Calculated properties

We ran r2SCAN+rVV10 on Al(OH)2Cl·2H2O (space group C2/c) and found that its heat capacity C$_v$ at 50 K is 25 J/(mol K), its heat capacity C$_v$ at 100 K is 60 J/(mol K), its heat capacity C$_v$ at 200 K is 120 J/(mol K), its heat capacity C$_v$ at 298 K is 160 J/(mol K), its heat capacity C$_v$ at 600 K is 214 J/(mol K) and its heat capacity C$_v$ at 1000 K is 241 J/(mol K).
We ran r2SCAN+U on MnAsO$_4$ (space group P2$_1$/c) and found that its heat capacity C$_v$ at 50 K is 14.4 J/(mol K), its heat capacity C$_v$ at 100 K is 42.6 J/(mol K), its heat capacity C$_v$ at 200 K is 82.8 J/(mol K), its heat capacity C$_v$ at 298 K is 106.8 J/(mol K), its heat capacity C$_v$ at 600 K is 135.0 J/(mol K) and its heat capacity C$_v$ at 1000 K is 144.0 J/(mol K).
When Mg4ZrN4 (space group P-1) is calculated with r2SCAN, the heat capacity C$_v$ at 50 K is 13.5 J/(mol K), the heat capacity C$_v$ at 100 K is 55.8 J/(mol K), the heat capacity C$_v$ at 200 K is 129.6 J/(mol K), the heat capacity C$_v$ at 298 K is 169.2 J/(mol K), the heat capacity C$_v$ at 600 K is 207.9 J/(mol K) and the heat capacity C$_v$ at 1000 K is 217.8 J/(mol K).
When Fe$_8$Co (space group I4/mmm) is calculated with r2SCAN, the heat capacity C$_v$ at 50 K is 26.1 J/(mol K), the heat capacity C$_v$ at 100 K is 104.4 J/(mol K), the heat capacity C$_v$ at 200 K is 180.9 J/(mol K), the heat capacity C$_v$ at 298 K is 203.4 J/(mol K), the heat capacity C$_v$ at 600 K is 218.7 J/(mol K) and the heat capacity C$_v$ at 1000 K is 222.3 J/(mol K).
When TiB (space group Pnma) is calculated with r2SCAN, the heat capacity C$_v$ at 50 K is 1.2 J/(mol K), the heat capacity C$_v$ at 100 K is 9.0 J/(mol K), the heat capacity C$_v$ at 200 K is 25.4 J/(mol K), the heat capacity C$_v$ at 298 K is 35.0 J/(mol K), the heat capacity C$_v$ at 600 K is 45.2 J/(mol K) and the heat capacity C$_v$ at 1000 K is 48.2 J/(mol K).
When ZnC6H2O4N2·2H2O (space group P-1) is calculated with r2SCAN+rVV10, the heat capacity C$_v$ at 50 K is 42 J/(mol K), the heat capacity C$_v$ at 100 K is 101 J/(mol K), the heat capacity C$_v$ at 200 K is 181 J/(mol K), the heat capacity C$_v$ at 298 K is 239 J/(mol K), the heat capacity C$_v$ at 600 K is 359 J/(mol K) and the heat capacity C$_v$ at 1000 K is 430 J/(mol K).
When Ba$_2$Fe$_2$OS$_2$F$_2$ (space group I4/mmm) is calculated with r2SCAN, the heat capacity C$_v$ at 50 K is 54.9 J/(mol K), the heat capacity C$_v$ at 100 K is 127.8 J/(mol K), the heat capacity C$_v$ at 200 K is 187.2 J/(mol K), the heat capacity C$_v$ at 298 K is 206.1 J/(mol K), the heat capacity C$_v$ at 600 K is 219.6 J/(mol K) and the heat capacity C$_v$ at 1000 K is 222.3 J/(mol K).
We ran r2SCAN on NiCuSb$_2$ (space group P$\bar{3}$m1) and found that its heat capacity C$_v$ at 50 K is 37.2 J/(mol K), its heat capacity C$_v$ at 100 K is 72.8 J/(mol K), its heat capacity C$_v$ at 200 K is 91.6 J/(mol K), its heat capacity C$_v$ at 298 K is 96.0 J/(mol K), its heat capacity C$_v$ at 600 K is 98.8 J/(mol K) and its heat capacity C$_v$ at 1000 K is 99.6 J/(mol K).
We ran r2SCAN+rVV10 on Ca$_3$Te$_2$S (space group P$\bar{3}$m1) and found that its heat capacity C$_v$ at 50 K is 49.2 J/(mol K), its heat capacity C$_v$ at 100 K is 102.6 J/(mol K), its heat capacity C$_v$ at 200 K is 135.0 J/(mol K), its heat capacity C$_v$ at 298 K is 142.8 J/(mol K), its heat capacity C$_v$ at 600 K is 147.6 J/(mol K) and its heat capacity C$_v$ at 1000 K is 148.8 J/(mol K).
When Fe4Al3Si (space group P4/mmm) is calculated with r2SCAN, the heat capacity C$_v$ at 50 K is 18.4 J/(mol K), the heat capacity C$_v$ at 100 K is 73.6 J/(mol K), the heat capacity C$_v$ at 200 K is 144.8 J/(mol K), the heat capacity C$_v$ at 298 K is 171.2 J/(mol K), the heat capacity C$_v$ at 600 K is 192.0 J/(mol K) and the heat capacity C$_v$ at 1000 K is 196.8 J/(mol K).
When cubic perovskite SrSiO$_3$ is calculated with r2SCAN, the heat capacity C$_v$ at 50 K is 6.0 J/(mol K), the heat capacity C$_v$ at 100 K is 27.0 J/(mol K), the heat capacity C$_v$ at 200 K is 67.5 J/(mol K), the heat capacity C$_v$ at 298 K is 90.0 J/(mol K), the heat capacity C$_v$ at 600 K is 114.0 J/(mol K) and the heat capacity C$_v$ at 1000 K is 120.5 J/(mol K). Experiment gives SrSiO3 (C2/c) a heat capacity of 88.5 J/(mol K) (298 K).
When Ba$_7$Al(BO$_3$)$_6$ (space group R$\bar{3}$) is calculated with r2SCAN, the heat capacity C$_v$ at 50 K is 144 J/(mol K), the heat capacity C$_v$ at 100 K is 298 J/(mol K), the heat capacity C$_v$ at 200 K is 464 J/(mol K), the heat capacity C$_v$ at 298 K is 560 J/(mol K), the heat capacity C$_v$ at 600 K is 701 J/(mol K) and the heat capacity C$_v$ at 1000 K is 758 J/(mol K).
We ran r2SCAN+rVV10 on Cs$_4$Ga$_2$Se$_5$ (space group P$\bar{1}$) and found that its heat capacity C$_v$ at 50 K is 154 J/(mol K), its heat capacity C$_v$ at 100 K is 219 J/(mol K), its heat capacity C$_v$ at 200 K is 256 J/(mol K), its heat capacity C$_v$ at 298 K is 266 J/(mol K), its heat capacity C$_v$ at 600 K is 272 J/(mol K) and its heat capacity C$_v$ at 1000 K is 274 J/(mol K).
When Sc$_2$(SeO$_3$)$_3$ (space group P6$_3$/m) is calculated with r2SCAN, the heat capacity C$_v$ at 50 K is 55 J/(mol K), the heat capacity C$_v$ at 100 K is 122 J/(mol K), the heat capacity C$_v$ at 200 K is 214 J/(mol K), the heat capacity C$_v$ at 298 K is 263 J/(mol K), the heat capacity C$_v$ at 600 K is 321 J/(mol K) and the heat capacity C$_v$ at 1000 K is 337 J/(mol K).
When beta-GaS (space group P63/mmc) is calculated with r2SCAN+rVV10, the heat capacity C$_v$ at 50 K is 11.4 J/(mol K), the heat capacity C$_v$ at 100 K is 24.6 J/(mol K), the heat capacity C$_v$ at 200 K is 39.4 J/(mol K), the heat capacity C$_v$ at 298 K is 44.6 J/(mol K), the heat capacity C$_v$ at 600 K is 48.4 J/(mol K) and the heat capacity C$_v$ at 1000 K is 49.4 J/(mol K). When it is measured, the heat capacity is 10.998 cal/(mol K) (298 K).
We ran r2SCAN on Hf$_3$Cu$_4$Ge$_2$ (space group P$\bar{6}$2m) and found that its heat capacity C$_v$ at 50 K is 64.8 J/(mol K), its heat capacity C$_v$ at 100 K is 146.7 J/(mol K), its heat capacity C$_v$ at 200 K is 198.9 J/(mol K), its heat capacity C$_v$ at 298 K is 212.4 J/(mol K), its heat capacity C$_v$ at 600 K is 221.4 J/(mol K) and its heat capacity C$_v$ at 1000 K is 223.2 J/(mol K).
We ran r2SCAN on Tl3Ga9O2S13 (space group P-6) and found that its heat capacity C$_v$ at 50 K is 202 J/(mol K), its heat capacity C$_v$ at 100 K is 356 J/(mol K), its heat capacity C$_v$ at 200 K is 526 J/(mol K), its heat capacity C$_v$ at 298 K is 594 J/(mol K), its heat capacity C$_v$ at 600 K is 651 J/(mol K) and its heat capacity C$_v$ at 1000 K is 664 J/(mol K).
When NbSb$_2$ (space group C2/m) is calculated with r2SCAN, the heat capacity C$_v$ at 50 K is 21.9 J/(mol K), the heat capacity C$_v$ at 100 K is 50.1 J/(mol K), the heat capacity C$_v$ at 200 K is 66.9 J/(mol K), the heat capacity C$_v$ at 298 K is 71.1 J/(mol K), the heat capacity C$_v$ at 600 K is 73.8 J/(mol K) and the heat capacity C$_v$ at 1000 K is 74.4 J/(mol K).
When La$_3$Pd$_4$Ge$_4$ (space group Immm) is calculated with r2SCAN, the heat capacity C$_v$ at 50 K is 126 J/(mol K), the heat capacity C$_v$ at 100 K is 211 J/(mol K), the heat capacity C$_v$ at 200 K is 255 J/(mol K), the heat capacity C$_v$ at 298 K is 265 J/(mol K), the heat capacity C$_v$ at 600 K is 272 J/(mol K) and the heat capacity C$_v$ at 1000 K is 274 J/(mol K).
When NaPb$_2$LaS$_4$ (space group I4/mmm) is calculated with r2SCAN+rVV10, the heat capacity C$_v$ at 50 K is 78.4 J/(mol K), the heat capacity C$_v$ at 100 K is 143.2 J/(mol K), the heat capacity C$_v$ at 200 K is 181.6 J/(mol K), the heat capacity C$_v$ at 298 K is 191.2 J/(mol K), the heat capacity C$_v$ at 600 K is 197.6 J/(mol K) and the heat capacity C$_v$ at 1000 K is 198.4 J/(mol K).
When MgZrO$_3$ (space group R3c) is calculated with r2SCAN, the heat capacity C$_v$ at 50 K is 7.5 J/(mol K), the heat capacity C$_v$ at 100 K is 30.5 J/(mol K), the heat capacity C$_v$ at 200 K is 73.0 J/(mol K), the heat capacity C$_v$ at 298 K is 94.5 J/(mol K), the heat capacity C$_v$ at 600 K is 115.5 J/(mol K) and the heat capacity C$_v$ at 1000 K is 121.5 J/(mol K).
We ran r2SCAN+rVV10 on Cs$_3$Cu$_2$Br$_5$ (space group Pnma) and found that its heat capacity C$_v$ at 50 K is 165 J/(mol K), its heat capacity C$_v$ at 100 K is 216 J/(mol K), its heat capacity C$_v$ at 200 K is 239 J/(mol K), its heat capacity C$_v$ at 298 K is 245 J/(mol K), its heat capacity C$_v$ at 600 K is 248 J/(mol K) and its heat capacity C$_v$ at 1000 K is 249 J/(mol K).
When LaCu$_2$Si$_2$ (space group I4/mmm) is calculated with r2SCAN, the heat capacity C$_v$ at 50 K is 30.5 J/(mol K), the heat capacity C$_v$ at 100 K is 70.5 J/(mol K), the heat capacity C$_v$ at 200 K is 104.0 J/(mol K), the heat capacity C$_v$ at 298 K is 114.5 J/(mol K), the heat capacity C$_v$ at 600 K is 122.0 J/(mol K) and the heat capacity C$_v$ at 1000 K is 123.5 J/(mol K).
When YNbO$_4$ (space group P2/c) is calculated with r2SCAN, the heat capacity C$_v$ at 50 K is 12.6 J/(mol K), the heat capacity C$_v$ at 100 K is 43.8 J/(mol K), the heat capacity C$_v$ at 200 K is 89.4 J/(mol K), the heat capacity C$_v$ at 298 K is 112.8 J/(mol K), the heat capacity C$_v$ at 600 K is 138.0 J/(mol K) and the heat capacity C$_v$ at 1000 K is 145.2 J/(mol K).